- Mn4CoPt15 in P4/mmm: DFT (r2SCAN) worst-axis ρ_0λ 10.3 ×10⁻¹⁶ Ω m², charge-current spin polarization P_j 26 %
- C11H11Cl4N3OPd in P-1: r2SCAN+rVV10 shifted to the HSE06 gap n (λ = 589 nm, E at 29° to a) 1.69, refractive index at 589 nm in a direction 30° from the b axis 2.09, principal index of refraction at λ = 589 nm with vibration direction 53° from c 2.12
- Ba2Pd3Au in R-3m: DFT (r2SCAN) mean net atomic charge of Ba from Bader analysis 1.18 e, mean net atomic charge of Pd from Bader analysis -0.55 e, mean net atomic charge of Au from Bader analysis -0.71 e
- SrBi2ZrO6 in R3, at 8 GPa: AM05 V/N 14.4 Å^3/atom
- C10H13CuN3O6 in P-1: r2SCAN+rVV10 shifted to the HSE06 gap threshold energy for direct absorption of 1 per micrometer 3.91 eV, theoretical excess of the optical onset over the energy gap 0.32 eV, threshold energy for direct absorption of 10 per micrometer 4.63 eV, coefficient of direct absorption for 589 nm light 0.00 per μm, ideal PCE at 0.5 μm absorber thickness (direct transitions only) 0.2 %
- CdGa4As4S in R3m, As vacancy, at (0, 0, 0.05), Wyckoff 3a: r2SCAN with HSE06 band edges (remark: further charges may be stable) E(3+/+) - E_VBM 0.04 eV, E_CBM - E(3+/+) 1.20 eV, E(+/0) - E_VBM 0.71 eV, E_CBM - E(+/0) 0.52 eV, E(0/-) - E_VBM 0.77 eV, E_CBM - E(0/-) 0.47 eV
- LaCoGe in P4/nmm, non-spin-polarized: DFT (r2SCAN) ΔE_f -0.54 eV atom⁻¹
- Rh3PdIn4 in R-3m: DFT (r2SCAN) hyperbolic bandwidth 0.00 eV, mean imaginary part of the interband dielectric function from 800 to 2500 nm 22
- Y(NH3)Br3 in P-1: r2SCAN+rVV10 number of electrons in occupied 4p states per Br atom 5.4, bromine 4p band centre (filled states only, valence band top at zero) -1.22 eV
- HfRh2IrB in P4/mmm: DFT (r2SCAN) electronic density of states at the Fermi level N(E_F) 0.038 per eV per atom
- amorphous ZrO2, interstitial C: hybrid DFT (HSE06) (remark: this method missed its lab check; a learned potential made the glass) spread (1σ) across sites of the vertical defect level above E_v for charge +3 to +4 0.95 eV, spread (1σ) across sites of the vertical defect level above E_v for charge +3 to +2 0.33 eV, spread (1σ) across sites of the vertical defect level above E_v for charge +1 to +2 0.70 eV, spread (1σ) across sites of the vertical defect level above E_v for charge +1 to 0 0.39 eV, spread (1σ) across sites of the vertical defect level above E_v for charge 0 to +1 0.54 eV, spread (1σ) across sites of the vertical defect level above E_v for charge -1 to 0 0.34 eV
- Eu5In2Sb6 in Pbam: r2SCAN+rVV10 colour parameter L* 69, color coordinate a* -1, CIE b* -5, CIELAB chroma 5